crystal & space group & theory & result \\
\hline
tetragonal TlHgInTe4 & I-4 & r²SCAN+rVV10 & volume of the unit cell 495.6 Å³; number of atoms in the cell 14 \\
defect chalcopyrite CdGa2S4 & I-4 & r²SCAN & cell volume V 319.4 Å³; number of atoms in the cell 14 \\
rhombohedral PdNiSi4 & R-3m & GGA-PBEsol & volume of the unit cell (hexagonal axes, 18 atoms) 260.9 Å³; volume per atom 14.49 Å³ \\
hexagonal SrPtTe & P63/mmc & r²SCAN+rVV10 & volume of the unit cell (Z = 2) 156.4 Å³; volume per atom 26.07 Å³ \\